Computed values

crystal; space group; system; functional; DOS within ~0.2 eV of EF [states/eV per atom]; E_strained − E_unstrained [meV per atom]; average in-plane stress (σxx + σyy)/2 (tensile > 0) [GPa]
ZnPdLaGe₂; I4̄m2, tetragonal; +2% biaxial strain in the (110) plane, other dimensions held; PBEsol; 0.259; 10.66; 4.314